DFT results

compound	symmetry	theory	net magnetization [Bohr magnetons per atom]
monoclinic Li2CoF4	C2/m, No. 12	PBE+U	0.00